Calculated properties

With G0W0 from HSE06, we obtain for TlAgF$_4$ (space group C2/c, no. 15) a min. E$_g$^dir (G0W0, HSE06 start) of 2.84 eV and a difference between the lowest direct and fundamental band gaps (E$_{dir}$ − E$_g$) from G₀W₀ on top of HSE06 of 0.06 eV.